Boltzmann equation in PET-MAD, on a structure that the potential relaxed and DFT didn't predicts that trigonal GaGeP (space group P3m1, trigonal) (temperature: 300) has an average lattice thermal conductivity at 300 K from the Boltzmann transport equation with a machine-learned potential of 40.24 W/mK, a lattice thermal conductivity along the most conductive direction at 300 K from the Boltzmann transport equation with a machine-learned potential of 42.37 W/mK, a lowest principal lattice thermal conductivity (LTC) at 300 K from a phonon BTE calculation with a machine learning potential (MLP) of 35.97 W/mK, a κL,max/κL,min at 300 K (MLIP, BTE) of 1.18, a mean phonon thermal conductivity κph at 300 K for isotopically pure material (Boltzmann transport, machine-learned force field) of 43.91 W/mK and an average phonon broadening relative to mode frequency at 300 K from the BTE with a machine-learning force field of 0.60 %.
Boltzmann equation in PET-MAD, on a structure that the potential relaxed and DFT didn't gives rhombohedral CdMgS2 (space group R3m, rhombohedral) (temperature: 300) an average lattice thermal conductivity at 300 K from the Boltzmann transport equation with a machine-learned potential of 8.34 W/mK, a lattice thermal conductivity along the most conductive direction at 300 K from the Boltzmann transport equation with a machine-learned potential of 10.54 W/mK, a lowest principal lattice thermal conductivity (LTC) at 300 K from a phonon BTE calculation with a machine learning potential (MLP) of 3.93 W/mK, a κL,max/κL,min at 300 K (MLIP, BTE) of 2.68, a mean phonon thermal conductivity κph at 300 K for isotopically pure material (Boltzmann transport, machine-learned force field) of 8.72 W/mK and a 4-phonon scattering normalised by total scattering for heat-transporting modes at 300 K (phonon Boltzmann equation, MLFF) of 15.9 %.
Boltzmann equation in PET-OMat, on a structure that the potential relaxed and DFT didn't gives monoclinic FeMgF4 (space group P2_1/m, monoclinic) (temperature: 300) an average lattice thermal conductivity at 300 K from the Boltzmann transport equation with a machine-learned potential of 6.01 W/mK, a lattice thermal conductivity along the most conductive direction at 300 K from the Boltzmann transport equation with a machine-learned potential of 10.14 W/mK, a lowest principal lattice thermal conductivity (LTC) at 300 K from a phonon BTE calculation with a machine learning potential (MLP) of 3.66 W/mK, a κL,max/κL,min at 300 K (MLIP, BTE) of 2.77, a mean phonon thermal conductivity κph at 300 K for isotopically pure material (Boltzmann transport, machine-learned force field) of 6.02 W/mK and an average phonon broadening relative to mode frequency at 300 K from the BTE with a machine-learning force field of 2.66 %.
Boltzmann equation in PET-OMat, on a structure that the potential relaxed and DFT didn't gives Li2Zn2Fe2TiO8 (space group Pbam) (temperature: 300) an average lattice thermal conductivity at 300 K from the Boltzmann transport equation with a machine-learned potential of 6.82 W/mK, a mean phonon thermal conductivity κph at 300 K for isotopically pure material (Boltzmann transport, machine-learned force field) of 6.89 W/mK, an average phonon broadening relative to mode frequency at 300 K from the BTE with a machine-learning force field of 3.00 %, an off-diagonal share of the lattice thermal conductivity at 300 K in an MLIP-based BTE calculation of 10.00 %, a 4-phonon scattering normalised by total scattering for heat-transporting modes at 300 K (phonon Boltzmann equation, MLFF) of 5.0 % and a phonon mean free path at which the normalized cumulative κL reaches 0.5 (BTE with an MLFF, T = 300 K) of 43.9 nm.
Boltzmann equation in PET-MAD, on a structure that the potential relaxed and DFT didn't gives monoclinic palladium selenate (space group C2/c, monoclinic) (temperature: 300) an average lattice thermal conductivity at 300 K from the Boltzmann transport equation with a machine-learned potential of 5.67 W/mK, a lattice thermal conductivity along the most conductive direction at 300 K from the Boltzmann transport equation with a machine-learned potential of 7.77 W/mK, a lowest principal lattice thermal conductivity (LTC) at 300 K from a phonon BTE calculation with a machine learning potential (MLP) of 3.05 W/mK, a κL,max/κL,min at 300 K (MLIP, BTE) of 2.55, a mean phonon thermal conductivity κph at 300 K for isotopically pure material (Boltzmann transport, machine-learned force field) of 5.71 W/mK and an off-diagonal share of the lattice thermal conductivity at 300 K in an MLIP-based BTE calculation of 4.51 %.
Boltzmann equation in PET-MAD, on a structure that the potential relaxed and DFT didn't predicts that orthorhombic Ga3ZnON3 (space group Pmn2_1, orthorhombic) (temperature: 300) has an average lattice thermal conductivity at 300 K from the Boltzmann transport equation with a machine-learned potential of 51.06 W/mK, a lattice thermal conductivity along the most conductive direction at 300 K from the Boltzmann transport equation with a machine-learned potential of 52.11 W/mK, a lowest principal lattice thermal conductivity (LTC) at 300 K from a phonon BTE calculation with a machine learning potential (MLP) of 50.18 W/mK, a κL,max/κL,min at 300 K (MLIP, BTE) of 1.04, a mean phonon thermal conductivity κph at 300 K for isotopically pure material (Boltzmann transport, machine-learned force field) of 53.37 W/mK and an average phonon broadening relative to mode frequency at 300 K from the BTE with a machine-learning force field of 0.70 %.
Boltzmann equation in PET-MAD, on a structure that the potential relaxed and DFT didn't gives hexagonal WTi3C4 (space group P6_3/mmc, hexagonal) (temperature: 300) (remark: without scattering by electrons; metallic, and in good metals electrons carry most of the heat; the lattice part leaves out scattering by electrons, so may be too high) an average lattice thermal conductivity at 300 K from the Boltzmann transport equation with a machine-learned potential of 21.73 W/mK and a mean phonon thermal conductivity κph at 300 K for isotopically pure material (Boltzmann transport, machine-learned force field) of 23.99 W/mK.
Boltzmann equation in PET-MAD, on a structure that the potential relaxed and DFT didn't gives Cu4TiTeSe3 (space group R3m) (temperature: 300) an average lattice thermal conductivity at 300 K from the Boltzmann transport equation with a machine-learned potential of 1.48 W/mK, a lattice thermal conductivity along the most conductive direction at 300 K from the Boltzmann transport equation with a machine-learned potential of 1.58 W/mK, a lowest principal lattice thermal conductivity (LTC) at 300 K from a phonon BTE calculation with a machine learning potential (MLP) of 1.28 W/mK, a κL,max/κL,min at 300 K (MLIP, BTE) of 1.23, a mean phonon thermal conductivity κph at 300 K for isotopically pure material (Boltzmann transport, machine-learned force field) of 1.48 W/mK and an average phonon broadening relative to mode frequency at 300 K from the BTE with a machine-learning force field of 4.40 %.